r²SCAN predicts that cerium orthovanadate (CeVO4) (I4_1/a) has a volume of the unit cell of 314.6 Å³ and a number of formula units Z of 4. MACE-MPA-0 (machine-learned potential) predicts that Ti6VRh5 (Cmmm) has a volume of the conventional unit cell of 356.6 Å³ and a number of atoms in the cell of 24. r²SCAN gives CH3NH3Na2InSi(BF4)2F6 (P1) a unit cell volume (Z = 1) of 359.0 Å³. SevenNet-0 (machine-learned potential) gives Mg5Sn2O7 (C2/m) a unit-cell volume of 362.3 Å³ and a number of atoms in the cell of 28. GGA-PBE gives Mn2SbAs (P-6m2) a unit-cell volume of 72.11 Å³ and a number of formula units Z of 1. r²SCAN gives Rb2AuCl (Cmcm) a conventional cell volume of 586.0 Å³ and a number of atoms in the cell of 16. AM05 predicts that SrMgS2 (P4/mmm) has a conventional cell volume (Z = 1) of 91.60 Å³. r2SCAN+rVV10 gives HgIn2Te3Se (P1) a cell volume V of 234.7 Å³, a number of atoms in the cell of 7 and a volume per atom of 33.53 Å³. PBE+U predicts that CaPrCrO4 (Cmc2_1) has a unit cell volume of 366.0 Å³ and a number of formula units Z of 4. r2SCAN+U+rVV10 predicts that potassium tetrachlorochromate(II) (K2CrCl4) (Cmce) has a unit cell volume (Z = 4) of 754.6 Å³ and a volume per atom of 26.95 Å³. GGA-PBEsol predicts that CoRhF6 (R-3) has a cell volume (hexagonal axes, Z = 3) of 286.5 Å³ and a volume per atom of 11.94 Å³. HISS predicts that Ta5Mo3 (P4/mmm) has a cell volume V (8 atoms) of 135.2 Å³. HSE predicts that ZnPt2In (Cmcm) has a volume of the unit cell of 256.6 Å³ and a number of atoms in the cell of 16. vdW-DF-cx predicts that Ba2CdB2O6 (R-3m) has a cell volume V (hexagonal axes, 33 atoms) of 442.8 Å³ and a volume per atom of 13.42 Å³. GGA-PBEsol predicts that Cd4SeS3 (P-43m) has a unit-cell volume of 205.1 Å³ and a number of formula units Z of 1. GGA-PBEsol gives CsNa2BiBr6 (R3) a unit cell volume (hexagonal axes) of 1043 Å³ and a number of formula units Z of 3. SevenNet-l3i5 (machine-learned potential) predicts that lanthanum orthophosphate (LaPO4) (Cmcm) has a unit-cell volume (Z = 4) of 286.8 Å³ and a volume per atom of 11.95 Å³. r²SCAN predicts that Hf3Zr6N (Cmc2_1) has a unit cell volume of 846.8 Å³, a number of formula units Z of 4 and a volume per atom of 21.17 Å³. AM05 predicts that tetragonal SrTiO3 (I4/mcm) has a volume of the conventional unit cell of 237.9 Å³ and a number of atoms in the cell of 20. r²SCAN gives Rh3Pd (P4/mmm) a unit cell volume of 56.08 Å³, a number of atoms in the cell of 4 and a volume per atom of 14.02 Å³. r²SCAN gives Mg4Co (Ibam) (remark: doubtful) a volume of the conventional unit cell (Z = 4) of 387.1 Å³. r2SCANh predicts that Tl2SnO3 (Pnma) has a conventional cell volume of 417.6 Å³, a number of atoms in the cell of 24 and a volume per atom of 17.40 Å³. PET-MAD-S 1.6 (machine-learned potential) predicts that InGa2P3 (Cmc2_1) has a conventional cell volume (24 atoms) of 527.4 Å³ and a volume per atom of 21.98 Å³. BLYP predicts that Mo2RuNi (P4/mmm) has a conventional cell volume of 58.38 Å³ and a number of formula units Z of 1.